When orthorhombic Hf6CoZn5 in Immm is calculated with r²SCAN, the heat of formation is -0.25 eV atom⁻¹.
We ran PET-OMat-S (machine-learned potential) on Zn incorporated on the Ni sublattice in trigonal Ba6NiCu in P-31c (sublattice concentration 1/4) and found that its energy of substitution is -0.07 eV.
We ran r²SCAN on W2N3 in Cm and found that its heat of formation is -0.56 eV atom⁻¹.
We ran r2SCAN+rVV10 on monoclinic Sr2CaLaS4 in P2/m and found that its volume is 25.5 Å^3/atom.
We ran r2SCAN+rVV10 on Mg(BF4)2 in C2/c and found that its conduction-band effective mass is 0.66 m_e.
We ran r²SCAN on orthorhombic MgPd3O6 in Cmmm (temperature: 300 K) and found that its cubic anharmonic force as a percentage of the harmonic force at classical thermal displacements is 13, its percentage contribution of four-phonon processes to the scattering of heat-carrying phonons is 9 and its percentage of lattice thermal conductivity from wave-like tunnelling is 1.
We ran LDA on TiGe in P63/mmc and found that its heat of formation is -0.58 eV atom⁻¹.
When Mg14FeVO16 in P4/mmm is calculated with r2SCAN+U, the largest sphere-integrated spin magnetic moment is 3.43 μB.
We ran HSE12s on BaZnIn2Ge in Imm2 and found that its volume is 26.4 Å^3/atom.
We ran r²SCAN on MgGaAlO4 in P4122 (at 300 K) and found that its median mean free path of heat-carrying phonons is 230 nm, its median phonon group velocity (heat-carrying modes) is 5.2 km s⁻¹ and its thermal-conductivity-weighted median phonon lifetime is 35 ps.
We ran r2SCAN+SOC on a neutral Te vacancy defect (site 4 of 7) in rhombohedral Cd2Zn5Te7 in R3m (vs. pure elements, 42 atoms/cell) (remark: doubtful: it includes the strain energy of another functional's geometry) and found that its E_f is 2.42 eV.
We ran r²SCAN on hexagonal Y3AuGa3Ge2 in P-62m and found that its ε_2 at 0.5 eV excluding the intraband (Drude) term is 69, its ε_2 at 0.75 eV excluding the intraband (Drude) term is 41, its ε_2 at 1 eV excluding the intraband (Drude) term is 29, its ε_2 at 1.25 eV excluding the intraband (Drude) term is 29, its ε_2 at 1.5 eV excluding the intraband (Drude) term is 25 and its ε_2 at 2 eV excluding the intraband (Drude) term is 22.
When tetragonal Rh4Pt2In2B in I4/mmm is calculated with r²SCAN, the N(E_F) including spin-orbit coupling is 0.83 per eV per atom.
We ran r²SCAN on rhombohedral Sr3ErRhO6 in R-3c (remark: 4f levels left out) and found that its calculated band gap is 2.67 eV.
When monoclinic Pr3Si2S8Br in C2/c is calculated with r²SCAN, the K/G is 2.49, the v_l is 4.43 km s⁻¹, the shear sound velocity is 2.27 km s⁻¹, the Debye velocity is 2.54 km s⁻¹, the Debye temperature is 262 K and the lower limit of lattice thermal conductivity is 0.60 W/(m·K).
We ran r2SCAN with HSE06 band edges on Sb on Te's site in LiVO2(TeO3) in P212121 and found that its transition level (+1/-1) above E_v is 1.73 eV and its transition level (+1/-1) below E_c is 2.29 eV.